Calculated properties

| Compound | Space group | Method | Remark | Result |
|---|---|---|---|---|
| Al$_7$NiFe$_2$Ru$_4$ | No. 12 | DFT-HSE06 | another spin order may be lower | total spin moment 3.63 μB/formula unit |
| NiAl3Si2O10 | P-1 | DFT-r2SCAN | - | total spin moment 0.00 μB/formula unit |
| perovskite cupric selenite | - | DFT-r2SCAN | - | magnetic moment 1.0 μB per formula unit |
| iron monoaluminide (FeAl) | No. 74 | DFT (LDA) | other calculations of this phase find no net moment | magnetic moment 1.69 μB/formula unit |